Computed values

| crystal | symmetry | method | result |
|---|---|---|---|
| CaBe15S16 | I-43m | DFT (r2SCAN) | unit cell volume 977.9 Å³; number of atoms in the cell 64 |
| H₁₂CuSiN₂O₆ | No. 2 | r²SCAN+D3(BJ) | unit cell volume 145.7 Å³; number of atoms in the cell 22 |
| Sc₄BiSb₃Se₄ | No. 107 | DFT (PBEsol) | unit-cell volume 564.3 Å³; number of atoms in the cell 24 |
| Ti₂W₅ | No. 166 | DFT (PBEsol) | volume of the unit cell (hexagonal axes) 326.5 Å³; number of formula units Z 3; volume per atom 15.55 Å³ |
| YSCl | No. 59 | SevenNet-0+D3(BJ) (machine-learned potential) | conventional cell volume 154.6 Å³; number of atoms in the cell 6; volume per atom 25.77 Å³ |
| calcium nitride chloride | No. 166 | AM05 | unit cell volume (hexagonal axes) 224.4 Å³; number of formula units Z 3 |
| MnAgIn₂Te₄ | No. 121 | PET-OMat-S (machine-learned potential) | conventional cell volume (16 atoms) 563.4 Å³ |
| yttrium scandate | No. 161 | CAM-B3LYP | conventional cell volume (hexagonal axes) 388.4 Å³; number of atoms in the cell 30 |